Task: estimate the DFT-r2SCAN result for BaAs2O6 (P-31m).
Answer: vibrational Helmholtz free energy at 50 K 76 meV/atom, vibrational Helmholtz free energy at 100 K 75 meV/atom, vibrational Helmholtz free energy at 200 K 66 meV/atom, vibrational Helmholtz free energy at 298 K 52 meV/atom, vibrational Helmholtz free energy at 600 K -27 meV/atom and vibrational Helmholtz free energy at 1000 K -186 meV/atom

Q: What does a learned potential, in random cells that it relaxed and DFT didn't give for RbLiMgO2 (C2/m) (pair: Li Mg)?
A: The ordering energy ΔE$_{ord}$ from a machine-learned interatomic potential, in cells optimised with that potential and not with DFT is 54 meV/atom.

Q: What does DFT-r2SCAN give for NaInPO$_{4}$F (C2/c, no. 15)?
A: The electron band mass is 0.51 mₑ.

When NaI (Fm-3m) is measured, a = 6.46 Å (300 K).
Task: estimate the HSEsol result for NaI (Fm-3m).
Answer: lattice parameter a 6.403 Å

Q: What does DFT-r2SCAN give for the (100) surface of La2Mg4RhIr (Amm2) (ending in half a plane of Mg over Mg and LaIr)?
A: The WF is 3.27 eV.

Q: What does DFT-r2SCAN give for InIr$_{2}$Ba$_{2}$ (Immm, no. 71)?
A: The magnitude of the In quadrupole coupling constant is 364 MHz and the highest NQR transition frequency for In is 59.8 MHz.

Task: estimate the DFT-r2SCAN result for Pd$_{3}$YGe$_{2}$ (P6$_{3}$/mmc, no. 194).
Answer: imaginary part of the interband dielectric function at 3 eV 9.1 and imaginary part of the interband dielectric function at 5 eV 7.2

Q: What does PBEsol+DMFT at 600 K with a fixed double counting, paramagnetic give for Zr6MnRu3Al2O2 (R-3m) (double counting: fixed, bands: pbesol, kelvin: 600)?
A: The charge gap of the paramagnetic DMFT solution is 0.0 eV, the ratio of the DMFT effective mass to the band mass is 1.78, the γ per formula unit (DMFT) is 51.7 mJ/(mol K²), the long-time local moment from DMFT is 1.87 Bohr magnetons and the instantaneous local moment (DFT+DMFT) is 2.71 Bohr magnetons.

Task: estimate the HSE06+SOC result for electrons in Cs2Mg(H2P2O7)2·2H2O (P-1).
Answer: absolute Seebeck coefficient S(T = 600 K) at doping level N = 1e+18 cm⁻³ -493 μV K⁻¹, absolute Seebeck coefficient S(T = 600 K) at doping level N = 1e+19 cm⁻³ -297 μV K⁻¹ and absolute Seebeck coefficient S(T = 600 K) at doping level N = 1e+20 cm⁻³ -123 μV K⁻¹

Q: What does DFT-r2SCAN give for SnBa (Cmcm, no. 63)?
A: The d$_{NN}$(Sn–Sn) is 2.98 Å and the closest Ba–Sn contact distance is 3.66 Å.

Q: What does r2SCAN with HSE06 band edges give for a Mg-site vacancy in HgMgSi$_{2}$P$_{4}$ (I$\bar{4}$, no. 82) (at the chemical potential limit most favorable to the defect) (remark: further charges may be stable)?
A: The charge-state +4 formation energy (E$_{F}$ at the VB maximum) is 1.10 eV, the charge-state +3 formation energy (E$_{F}$ at the VB maximum) is 1.37 eV, the charge-state +2 formation energy (E$_{F}$ at the VB maximum) is 1.83 eV, the charge-state 0 formation energy (E$_{F}$ at the VB maximum) is 2.95 eV, the charge-state -1 formation energy (E$_{F}$ at the VB maximum) is 3.16 eV and the charge-state -2 formation energy (E$_{F}$ at the VB maximum) is 3.96 eV.

Q: What does DFT-r2SCAN give for tetragonal Ce2PbH2 (I4/mmm)?
A: The computed band gap E$_{g}$ is 0.00 eV.